Simulation summary

compound  space group  functional  remark  total magnetic moment per formula unit [μB]
La3Nb2Ge2  P4/mmm  r2SCAN meta-GGA  -  0.00
hexagonal CrH  P6$_{3}$/mmc  r2SCAN+D3  in its own antiferromagnetic order  0.00
AgV2(P2O7)2  P-1  r2SCAN meta-GGA  -  3.00
wolframite NiO$_{4}$W  -  vdW-DF3-opt2  in its own antiferromagnetic order  0.00
Cs$_{3}$NpPb$_{2}$Te$_{6}$  C2/m  r2SCAN+rVV10  -  0.00
AuBr$_{2}$IrTe  C2/m  r2SCAN+rVV10  -  0.00
Fe2Tl  Cmmm  DFT (PBE)  not the ground state  0.00
LiSrBr3  Pnma  r2SCAN+rVV10  -  0.00